Simulation summary

1. Y3Sc5S8 (space group R-3m): r²SCAN modulus of rigidity 53.0 GPa, Young's modulus (Y) 136 GPa, Poisson's ratio 0.28, theoretical density 4.09 g cm⁻³, bulk modulus of elasticity 103 GPa, universal anisotropy index A^U 2.0
2. Fe4Co2PdNi (space group P4mm), at 6 GPa: r²SCAN average DOS within approximately ±0.2 eV of the Fermi level 0.609 states/eV per atom, DOS spin polarization near EF -59.90 %, largest local spin magnetic moment μ_spin 3.070 Bohr magnetons
3. CaCoSi3 (space group I4mm): r²SCAN small-sphere absorption in water over the 400–700 nm range 15 μm²/μm³, small-sphere absorption in water over the 700–1350 nm range 5.3 μm²/μm³
4. Ba2AgSi (space group Amm2): r²SCAN plasma energy ħω_p 1.91 eV, r.m.s. Fermi speed 2.79 ×10⁵ m/s, resistivity–mean free path product (ρλ) 40.9 ×10⁻¹⁶ Ω m², minimum plasma energy ħω_p 1.17 eV, largest principal plasma frequency 2.70 eV, product of bulk resistivity and mean free path (ρ0λ) along the optimal axis 22.7 ×10⁻¹⁶ Ω m²
5. ZnSe/GaAs0.9375Sb0.0625 on GaAs(110): HSE06 with spin–orbit coupling (remark: this method failed a lab check: barrier for electrons) conduction band offset (GaAs0.9375Sb0.0625 relative to ZnSe) -0.096 eV
6. Ti2GeSi2 (space group Immm): HSEsol average DOS within approximately ±0.2 eV of the Fermi level 0.190 states/eV per atom
7. Ta2CrOs (space group P4/mmm): HISS mean atomic volume 15.1 Å3/atom
8. P4/nmm LaCuOSe(102) on I-42d CuInSe2(110): r²SCAN+rVV10 work of interfacial separation 0.730 J m⁻², shortest interfacial contact distance 2.03 Å, interface dipole -0.958 eV
9. AuVS2 (space group R-3m), at 5 GPa: r²SCAN volume strain εV -4.775 %
10. Y3Au4Al4 (space group Immm): r²SCAN small-sphere absorption in water over the 400–700 nm range 24 μm²/μm³, small-sphere absorption in water over the 700–1350 nm range 6.3 μm²/μm³
11. La4Ir2Zn (space group Cm): r²SCAN (remark: metallic, and in good metals electrons carry most of the heat) ratio of bulk modulus to shear modulus 3.85, longitudinal sound velocity 2.80 km/s, shear wave velocity 1.23 km/s, Debye velocity 1.39 km/s, Debye temp. 135 K, κ_min 0.31 W/mK
12. TlCuZrTe2Se (space group Cmcm): r²SCAN+rVV10 mean Bader basin volume V_Bader of Tl 28.2 Å3, mean Bader basin volume V_Bader of Cu 14.4 Å3, mean Bader basin volume V_Bader of Zr 14.5 Å3, mean Bader basin volume V_Bader of Te 36.1 Å3, mean Bader basin volume V_Bader of Se 27.1 Å3
13. Sr2GaNbO6 (space group I4/m), CB electrons: HSE06 with spin–orbit coupling maximum power factor divided by relaxation time at room temperature 23 ×10¹⁰ W/(m K² s), maximum power factor divided by relaxation time at 600 K 50 ×10¹⁰ W/(m K² s), maximum power factor divided by relaxation time at 900 K 60 ×10¹⁰ W/(m K² s)
14. rhombohedral lanthanum gallate: r²SCAN with independent particles and HSE06's gap, at 589 nm double refraction at 589 nm (if that is longer than the direct-gap wavelength) 0.048, refractive index at 589 nm (for photon energies below the direct gap) 2.10
15. Ag2InF6 (space group P21/c): r²SCAN theoretical density 5.12 g cm⁻³
16. SrLa3Mn3CrO12 (space group R3): r²SCAN+U mean atomic volume 11.7 Å3/atom
17. TaMoGaC (space group P-6m2): r²SCAN resistivity × MFP, worst axis 42.1 ×10⁻¹⁶ Ω m²
18. CaMg5S6 (space group C2/m): r²SCAN shifted to the HSE06 gap E_onset (direct absorption, α = 1/μm) 4.71 eV, calculated onset–gap separation (E_onset − E_gap) 0.58 eV, E_onset (direct absorption, α = 10/μm) 5.31 eV, α_dir(589 nm) 0.00 per μm, ideal solar cell efficiency η (thickness L = 0.5 μm, direct absorption) 0.0 %
19. ScZr2Ru (space group Imm2): r²SCAN Sc 3d partial density of states at the Fermi level per eV per Sc atom 0.54, Zr 4d partial density of states at the Fermi level per eV per Zr atom 0.70, Ru 4d partial density of states at the Fermi level per eV per Ru atom 0.21
20. C8H8N4O2 (space group P21/c), at 1.5 GPa: DD-RSH-CAM calculated bandgap energy 7.28 eV
21. Ag2GaAlS4 (space group I-4), CB electrons: HSE06 with spin–orbit coupling absolute Seebeck coefficient S(T = 900 K) at doping level N = 1e+18 cm⁻³ -446 μV/K, absolute Seebeck coefficient S(T = 900 K) at doping level N = 1e+19 cm⁻³ -253 μV/K, absolute Seebeck coefficient S(T = 900 K) at doping level N = 1e+20 cm⁻³ -95 μV/K
22. Ti2Pd2InGa (space group P-6m2): GGA-PBEsol ρ(300 K) 49.9 μΩ-cm
23. Na2Sc2HfSe6 (space group C2/m): r²SCAN with spin–orbit coupling VB spin splitting 0.00 meV, valence-band linear Rashba/Dresselhaus spin-splitting coefficient 0.00 eV Å, spin splitting ΔCB 0.00 meV, k-linear conduction-band spin-splitting coefficient 0.00 eV Å
24. NaSiON (space group Pca21): r²SCAN ΔHf -1.92 eV atom⁻¹